Simulation summary

Al5 Ir4 Pt1 (No. 123) | PBEsol | volume of the conventional unit cell (10 atoms): 135.9 Å³
Mo2Ga2C (P63/mmc) | BEEF-vdW | unit cell volume: 148.1 Å³ | number of atoms in the cell: 10
Al1 As3 Ga5 P3 (No. 8) | PET-OMat-S (machine-learned potential) | cell volume (Z = 2): 534.5 Å³ | volume per atom: 22.27 Å³
Ba3Nb32VO56 (P1) | r2SCAN | cell volume V (Z = 1): 1151 Å³